| Formula | Space group | Case | Theory | Result | measured |
|---|---|---|---|---|---|
| CeCr2B6 | Immm | - | DFT (r2SCAN) | mean atoms-in-molecules (AIM) charge on Ce 1.50 e; mean atoms-in-molecules (AIM) charge on Cr 0.93 e; mean atoms-in-molecules (AIM) charge on B -0.56 e | - |
| ZnMn2SnO6 | R3 | - | r²SCAN+U | elastic constant C11 309 GPa; elastic constant C12 150 GPa; elastic constant C13 109 GPa; elastic constant C33 233 GPa; elastic constant C44 48.9 GPa; elastic constant C14 13.5 GPa | - |
| grumiplucite (Bi2HgS4) | - | holes | HSE06 + SOC | Seebeck coefficient at 900 K and a carrier concentration of 1e+18 cm⁻³ 719 μV K⁻¹; Seebeck coefficient at 900 K and a carrier concentration of 1e+19 cm⁻³ 523 μV K⁻¹; Seebeck coefficient at 900 K and a carrier concentration of 1e+20 cm⁻³ 334 μV K⁻¹; Seebeck coefficient at 900 K and a carrier concentration of 1e+21 cm⁻³ 179 μV K⁻¹ | - |
| In2TiTa2Se6 | C2/m | - | r²SCAN+rVV10 | nearest-neighbour bond length d(Ti–Se) 2.55 Å; nearest-neighbour bond length d(Ta–Se) 2.56 Å; nearest-neighbour bond length d(In–Se) 2.92 Å | - |
| scheelite-type ZrGeO4 | - | under biaxial strain of -1.5% in the (001) plane | hybrid DFT (HSE06) | strain perpendicular to the (001) plane 1.361 % | - |
| YAl3O6 | R3 | +1.5% [0001] uniaxial strain | HISS | theoretical electronic band gap 8.20 eV | - |
| rock-salt InAs | Fm-3m | (110) slab, top layer InAs, then InAs | DFT (r2SCAN) | surface energy γ 0.59 J m-2 | InAs (F-43m): surface energy = 0.43 J/m² (single crystal, (110) face, indentation) |
| Pd2Ge | P31m | substitutional vanadium impurity at the Pd site (11-fold site), site fraction 1/18 | WC | density of electronic states g(E) within roughly 0.4 eV on either side of the Fermi level 0.343 states/eV per atom; spin polarization near the Fermi level 20.04 %; cell spin magnetic moment 2.966 Bohr magnetons; largest single-site spin moment (m_max) 2.342 Bohr magnetons | - |